DFT results

Cu2Mo2S5 (space group P21) | r2SCAN+rVV10 | unit cell volume 644.8 Å³ | number of atoms in the cell 36 | volume per atom 17.91 Å³
TiWO5 (space group I4mm) | vdW-DF-cx | unit cell volume 245.0 Å³ | number of formula units Z 2